Task: estimate the r2SCAN+U result for rhombohedral Cs₂AcCo₂O₆ in R3̄m.
Answer: cell volume (hexagonal axes) 686.7 Å³, number of atoms in the cell 33 and volume per atom 20.81 Å³